Calculated properties

| Crystal | Space group | Theory | Result |
|---|---|---|---|
| NbReSe4 | Pmn21 | optB86b-vdW | unit cell volume 257.4 Å³; number of formula units Z 2 |
| W3Re | P4/mmm | PET-OMat-S (machine-learned potential) | unit cell volume 63.61 Å³; number of atoms in the cell 4 |
| AuCrS2 | R-3m | DFT (PBE) | unit cell volume (hexagonal axes) 233.3 Å³; number of atoms in the cell 12 |
| ScSnIO6 | P312 | MS-B86bl | unit cell volume 114.0 Å³; number of atoms in the cell 9 |
| Zn9Ge8Ta2O30 | R-3 | r2SCAN meta-GGA | unit cell volume (hexagonal axes, Z = 3) 1496 Å³ |
| SrTiO3 | R-3c | r2SCAN meta-GGA | unit cell volume (hexagonal axes, Z = 6) 357.6 Å³ |
| Ca8CoNi3 | Pm | r2SCAN meta-GGA | unit cell volume 355.0 Å³; number of formula units Z 1 |
| rhombohedral C60 polymer (C) | R-3m | r2SCAN+rVV10 | unit cell volume (hexagonal axes) 1777 Å³; number of atoms in the cell 180 |
| wurtzite InAs | P63mc | r2SCAN meta-GGA | unit cell volume 114.0 Å³; number of formula units Z 2 |
| Co6IrPt | P-6m2 | r2SCAN meta-GGA | unit cell volume 94.96 Å³; number of atoms in the cell 8 |
| HfSn2 | Cmcm | DFT-LDA | unit cell volume 260.4 Å³; number of atoms in the cell 12 |
| hcp elemental silver | P63/mmc | HSE06 hybrid DFT | unit cell volume 35.49 Å³; number of atoms in the cell 2 |
| Ba4CeV3O12 | Im-3m | r2SCAN+U | unit cell volume 539.2 Å³; number of formula units Z 2 |
| Ga6AsSb5 | P3m1 | DFT (PBEsol) | unit cell volume (12 atoms) 330.6 Å³ |
| TbAuIn | P-62m | r2SCAN meta-GGA | unit cell volume (Z = 3) 205.8 Å³ |
| Sc2Ag | I4/mmm | r2SCAN meta-GGA | unit cell volume (6 atoms) 131.8 Å³; volume per atom 21.97 Å³ |
| CdHg2ZnSTe3 | Amm2 | DFT (PBEsol) | unit cell volume 484.4 Å³; number of formula units Z 2 |
| MgCr2Se4 | Fd-3m | DFT (PBE) | unit cell volume 1243 Å³; number of formula units Z 8; volume per atom 22.19 Å³ |
| Rb2LiMoF6 | Fm-3m | DFT (PBEsol) | unit cell volume 572.3 Å³; number of formula units Z 4 |
| Mo2Cu3Ga8 | I-43d | r2SCAN meta-GGA | unit cell volume 1686 Å³; number of atoms in the cell 104 |
| Be3BAs4 | I-42m | r2SCAN meta-GGA | unit cell volume (16 atoms) 258.7 Å³ |
| YRu2P2 | I4/mmm | DFT (PBE) | unit cell volume (10 atoms) 157.5 Å³ |
| ruthenium metal | - | HSEsol | unit cell volume 25.90 Å³; number of atoms in the cell 2; volume per atom 12.95 Å³ |
| phosphorus | I4/mmm | optB86b-vdW | unit cell volume 92.88 Å³; number of atoms in the cell 6 |
| Ag2Zn3SiAs4 | I-42m | r2SCAN+rVV10 | unit cell volume 405.0 Å³; number of atoms in the cell 20 |
| Ru4Cu3Ag2 | Imm2 | DFT (PBEsol) | unit cell volume 241.8 Å³; number of formula units Z 2 |
| GdTi2B6 | Pmma | DFT (PBE) | unit cell volume 179.8 Å³; number of formula units Z 2 |
| Cs2HgF5 | P4/mmm | DFT-LDA | unit cell volume (Z = 1) 161.9 Å³; volume per atom 20.24 Å³ |
| LaWRe | Imma | r2SCAN meta-GGA | unit cell volume 245.9 Å³; number of atoms in the cell 12 |
| Ir2CuAl | Fm-3m | DFT-LDA | unit cell volume 204.7 Å³; number of atoms in the cell 16 |
| MgTa2Ni9 | R-3m | r2SCAN meta-GGA | unit cell volume (hexagonal axes) 426.6 Å³; number of atoms in the cell 36 |
| Ge3Sn4C3 | R3m | DFT (PBEsol) | unit cell volume (hexagonal axes, Z = 3) 565.9 Å³ |